formula; space group; theory; unit cell volume (Z = 1) [Å³]
monoclinic W3MoSO7; Pm, no. 6; rVV10; 153.2